Simulation summary

Task: estimate the Ziman's formula (on r²SCAN's electron-phonon coupling, with PBEsol's spin-orbit correction) result for cubic KWO3 [Pm-3m] (spin-orbit: if heavy).
Answer: relative increase in electron-phonon resistivity with temperature at 300 K in r²SCAN (spin-orbit correction included, if any) 0.537 % per K

Task: estimate the HSE06 hybrid DFT result for a configurationally random alloy of GaxAl1−xSb (x = 0.378) [F-43m].
Answer: band gap from the valence band maximum to the conduction band edge near k = (0.39, 0.39, 0.39) 1.61 eV and band gap from the valence band maximum to the conduction band edge near k = (0.89, 0, 0) 1.62 eV

Q: What does rev-vdW-DF2 give for orthorhombic TiNbSi4 [F222]?
A: The ΔE_f is -0.5 eV atom⁻¹.

Q: What does r2SCAN meta-GGA give for orthorhombic Ti6MoCo5 [Immm]?
A: The K_0 is 160 GPa.

Q: What does r²SCAN with HSE06 band edges give for Mg on Sc's site in ZnSc2O4 [Fd-3m] (remark: further charges may be stable)?
A: The trap level E_t − E_v (0/1-) is 0.76 eV and the trap depth E_c − E_t (0/1-) is 4.12 eV.

Q: What does r²SCAN+rVV10 give for cubic Sr3N2 (strontium nitride) [Ia-3]?
A: The calculated bandgap energy is 0.7 eV.

Q: What does r²SCAN+rVV10 give for a monoclinic alumina (100)/orthorhombic palladium diselenide (001) junction?
A: The W_sep is 0.45 J/m², the closest atomic contact across the interface is 2.85 Å and the dipole-induced potential shift at the interface is 0.17 eV.

Task: estimate the r2SCAN meta-GGA result for tetragonal Tl2BaP4O12 [I-4].
Answer: mean Tl Bader volume 29.7 Å^3, mean Ba Bader volume 23.1 Å^3, mean P Bader volume 3.0 Å^3 and mean O Bader volume 16.8 Å^3

Task: estimate the r2SCAN meta-GGA result for MgSb2O4 [P42/mbc].
Answer: κ_L along the highest-κ direction at 300 K (r2SCAN, BTE) 6.28 W/m·K

Q: What does r2SCAN meta-GGA give for hexagonal HoCo3Cu2(0001) surface [P6/mmm] (top layer HoCu2, then 3 Co and, on the other side, top layer 3 Co, then HoCu2)?
A: The averaged surface energy E_surf is 2.02 J/m² and the directionally averaged mean tensile surface stress f is 0.7 N/m.

Q: What does r2SCAN meta-GGA give for zinc metagermanate ilmenite (+2.4% (0001) biaxial strain, out-of-plane dimension fixed)?
A: The lowest zone-center optical phonon frequency (negative if imaginary) is 115.8 cm^-1, the mean electronic dielectric constant ε_∞ is 4.157, the direction-averaged n(0) is 2.039 and the double refraction (n_e − n_o) is -0.067.

Task: estimate the r2SCAN meta-GGA result for tetragonal Ti3Rh2Au [P4/mmm].
Answer: plasma frequency ω_p 3.98 eV, Fermi velocity v_F (rms) 3.57 ×10⁵ m/s, figure of merit ρ_0λ 12.1 ×10⁻¹⁶ Ω m², lowest plasma frequency ω_p 3.39 eV, maximum Drude plasma frequency 4.25 eV and product of bulk resistivity and mean free path (ρ_0λ) along the optimal axis 11.1 ×10⁻¹⁶ Ω m²